formula; symmetry; method; remark; mixing enthalpy with respect to Amm2 InGaAs2 and Amm2 InGaP2 [meV/atom]
orthorhombic Ga4In4As3P5; Amm2; revTPSS; doubtful: it includes the strain energy of another functional's geometry; 3.961